Simulation summary

Formula, Symmetry, Theory, Energy separation between the CBM and the opposite-spin conduction band edge [eV], Vertical energy gap from the conduction band edge to the next band up [eV], Minimum splitting between the top two valence bands near the VBM [eV], Minimum eigenvalue of the hole effective-mass tensor [m0], Largest principal effective mass of holes [m0], Depth of the highest opposite-spin valence state below the valence band maximum [eV]
SrCaSn, "Pnma, No. 62", DFT (r2SCAN), 0.00, 0.85, 0.19, 0.23, 1.97, 0.00